DFT results

With HSE06, we obtain for n-type carriers in monoclinic HO2Tb a 300 K Seebeck coefficient when doped to 1e+18 carriers per cubic centimeter of -392 μV/K, a 300 K Seebeck coefficient when doped to 1e+19 carriers per cubic centimeter of -202 μV/K and a 300 K Seebeck coefficient when doped to 1e+20 carriers per cubic centimeter of -64 μV/K.
Calculations on CoP2W (#194) with r²SCAN yield a phonon cutoff energy of 54 meV.
With r²SCAN, we obtain for Ag2Au3Ge (P21/m) a color coordinate L* of 86, an a* coordinate in CIELAB color space of 0.00, a CIELAB b* of 1 and a metric chroma C*_ab of 1.
With r²SCAN, we obtain for Ni3Pt2Si2 (#12) a calculated energy gap including spin-orbit interaction of 0.00 eV.
Calculations on monolayer WS2 stacked on monolayer Cu2WS4 with r²SCAN+rVV10 with HSE06 band edges yield a CBO (WS2 relative to Cu2WS4) of 0.050 eV.
With r²SCAN, we obtain for Sr2Cu3InSn4 (P-4m2) an absorptive part ε_2 of the interband dielectric function averaged from 800 to 2500 nm of 18.
Calculations on C17H16N4S (#2) with r²SCAN+rVV10 yield a Bader partial charge averaged over C sites of 0.15 e, a Bader partial charge averaged over H sites of 0.11 e, a Bader partial charge averaged over N sites of -1.12 e and a Bader partial charge averaged over S sites of 0.11 e.
With r²SCAN, we obtain for Dy2O4Sr (#62) a formation energy of -3.65 eV/atom.
With r²SCAN, we obtain for Mg12Sr2Zn7 (#174) a 3d-projected electron count per Zn site in the occupied bands of 10 and a centroid of the occupied Zn 3d PDOS (E_F = 0) of -7.47 eV.
Calculations on InNi6Pd8 (#147) with r²SCAN yield a cell volume per atom of 13.6 Å³ per atom.
Calculations on CuIn2LiTe4 (#82) with r²SCAN+rVV10 yield a bulk modulus K of 38 GPa.
With r²SCAN and r²SCAN+rVV10, we obtain for ordered Sn0.25Ge0.75Se (#6) a wavenumber of the highest-lying longitudinal polar phonon of 232 cm⁻¹.
With r²SCAN, we obtain for Y3Rh9In3Si2 (P-62m) an unscreened Drude plasma energy of 3.08 eV, an unscreened plasma energy (minimum over polarisation directions) of 2.39 eV, an energy of the lowest plasmon mode of 12.87 eV, a −ε_1/ε_2 at 633 nm of 0.17, a solar absorptance of an opaque sample of 43 % and a luminous transmittance T_lum for a 10 nm thin film of 26 %.
With r²SCAN with HSE06 band edges, we obtain for an O interstitial (O_{i}) in AgNb3O8 (#72) (reservoirs: phases into which the host would decompose) (remark: further charges may be stable) a defect formation energy of the 0 charge state for E_F at the valence band edge of 1.91 eV and a defect formation energy of the -2 charge state for E_F at the valence band edge of 5.18 eV.
With r²SCAN, we obtain for InLa2MgNi (#123) a cell volume per atom of 28.1 Å³ per atom.
With r²SCAN, we obtain for MoSn2 (I4/mcm) a Mo–Mo nearest-neighbor distance of 2.71 angstrom and a NN Mo–Sn separation of 2.90 angstrom.
With r²SCAN, we obtain for F5LiRbSc (#15) an electron DOS mass m_de of 16 mₑ, a N_C (300 K) of 1.7e+21 cm⁻³, a splitting between the lowest and second-lowest conduction bands of 0.04 eV, an effective mass of a hole (m*_h) of 17 mₑ, an effective hole mass for density of states calculations of 24 mₑ and a VB effective density of states at 300 K of 2.9e+21 cm⁻³.
Calculations on holes in C12H10Br4Hg2N4 (P-1) with r²SCAN+SOC (remark: The holes are so heavy that they may hop rather than move in bands, which the calculation assumes) yield a peak relaxation-time-normalized power factor at 300 K of 6.8 ×10¹⁰ W/(m K² s), a peak relaxation-time-normalized power factor at 600 K of 9.5 ×10¹⁰ W/(m K² s) and a peak relaxation-time-normalized power factor at 900 K of 11 ×10¹⁰ W/(m K² s).
With HSE12s, we obtain for Ca4O13Sc6 (#217) a lowest optical phonon frequency at Γ (imaginary shown as negative) of 57.88 cm⁻¹.
With r²SCAN, we obtain for CsO4PaRb2 (#12) a G of 22.7 GPa, a tensile modulus of 56.4 GPa, a Poisson's ratio (μ) of 0.24, a ρ of 5.85 g/cm³, an incompressibility K of 30.1 GPa and a universal anisotropy of 2.4.
With r²SCAN with HSE06 band edges, we obtain for Al incorporated on the Mg sublattice (AlMg) in norsethite BaC2MgO6 (#167) (remark: further charges may be stable) a zero-phonon line for hole capture in charge state 0 of 5.08 eV, a lattice reorganization energy λ (h⁺ capture, initial q = 0) of 2.66 eV, an average phonon energy for hole capture in charge state 0 of 96 meV, a ΔE_b (classical, nonradiative hole capture, q = 0) of 0.55 eV, an emission peak energy for radiative hole capture in charge state 0 of 2.42 eV and an emission FWHM at 300 K for hole capture in charge state 0 of 1.22 eV.
Calculations on CsFr2H3 (#63) with r²SCAN yield a total magnetic moment per atom of 0.00 μB/atom.
Calculations on TlBS3 (P21/c) with r²SCAN shifted to the HSE06 gap yield a photon energy hν at the 1 per micron onset of direct absorption of 2.98 eV, a calculated offset of the absorption onset above the band gap of 0.40 eV, a photon energy hν at the 10 per micron onset of direct absorption of 3.27 eV, an absorption coefficient at 589 nm from direct transitions of 0.00 per μm and an ideal solar cell efficiency for a 0.5 μm thick absorber with direct absorption only of 4.5 %.
Calculations on BaCu2F8 (#5) with r²SCAN yield a G of 16.4 GPa, a tensile modulus of 41.9 GPa, a Poisson's ratio (μ) of 0.27, a ρ of 4.20 g/cm³, an incompressibility K of 29.1 GPa and a universal anisotropy of 1.3.